{"formula": "BaPdIn", "sg": "P-62m, #189", "xc": "SevenNet-0 (machine-learned potential)", "unit cell volume (9 atoms) [Å³]": 251.8}
{"formula": "MgAl2S4", "sg": "P-42m, #111", "xc": "DFT (r2SCAN)", "unit cell volume [Å³]": 152.8, "number of formula units Z": 1}
{"formula": "Bi2Cd2Zr3S11", "sg": "P-3m1, #164", "xc": "r2SCAN+rVV10", "unit cell volume (18 atoms) [Å³]": 417.2}
{"formula": "RuBe3", "sg": "I4/mmm, #139", "xc": "DFT (r2SCAN)", "unit cell volume (Z = 4) [Å³]": 151.2, "volume per atom [Å³]": 9.450}
{"formula": "Mg3NiO4", "sg": "Cmmm", "xc": "DFT-PBEsol", "unit cell volume [Å³]": 147.3, "number of formula units Z": 2, "volume per atom [Å³]": 9.207}
{"formula": "Rb2MnSiSe4", "sg": "Fddd, #70", "xc": "r2SCAN+rVV10", "unit cell volume [Å³]": 1994, "number of atoms in the cell": 64, "volume per atom [Å³]": 31.15}
{"formula": "Ba6SnO8", "sg": "Fm-3m, #225", "xc": "DFT (r2SCAN)", "unit cell volume (Z = 4) [Å³]": 1252}
{"formula": "IrGe", "sg": "Pnma, #62", "xc": "revPBE+D3", "unit cell volume [Å³]": 122.1, "number of formula units Z": 4}
{"formula": "TlHg2TaO6", "sg": "R-3, #148", "xc": "r2SCAN+rVV10", "unit cell volume (hexagonal axes) [Å³]": 396.3, "number of formula units Z": 3, "volume per atom [Å³]": 13.21}
{"formula": "V3Pd2Pt3", "sg": "Immm, #71", "xc": "DFT (r2SCAN)", "unit cell volume (Z = 2) [Å³]": 233.4, "volume per atom [Å³]": 14.59}
{"formula": "Cu4OS", "sg": "P-43m, #215", "xc": "r2SCAN+D4", "unit cell volume [Å³]": 93.83, "number of formula units Z": 1, "volume per atom [Å³]": 15.64}
{"formula": "Co2Cu3Al5", "sg": "P4/mmm, #123", "xc": "DFT (r2SCAN)", "unit cell volume (10 atoms) [Å³]": 123.2}